First-principles data

The (010) face of Pr2Rh5B4 (Fmmm, orthorhombic) was studied in PET-MAD, on structures that it relaxed and DFT didn't (remark: on (010), with the saddle 0.55 eV below the gas), where its MLIP activation barrier Ea for N2 dissociation from the gas phase at MLIP-optimized geometries equals 0.00 eV.